DFT results

r2SCAN+rVV10 shifted to the HSE06 gap predicts that Cs3LaNd2Se6 (C2/m) has a RI (λ = 589 nm, ⊥ ab plane) of 2.34, a refractive index nb at 589 nm of 2.46 and a real part of the refractive index for E ∥ a at 589 nm of 2.46. r2SCAN predicts that Zn₃Au₂Ba₂ (C2/m) (remark: metallic, and in good metals electrons carry most of the heat) has a Pugh ratio (K/G) of 2.97, a longitudinal sound velocity of 2.98 km/s, a transverse speed of sound of 1.44 km/s, an average sound speed v_avg of 1.61 km/s, a Debye temperature of 164 K and an amorphous limit of the lattice thermal conductivity of 0.38 W/(m K).